[rMS-RPBEl] monoclinic MoCrAsP3 (No. 8) (remark: doubtful: it includes the strain energy of another functional's geometry): mixing enthalpy with respect to Cm MoCrAs4 and Cm MoCrP4 = 37.96 meV/atom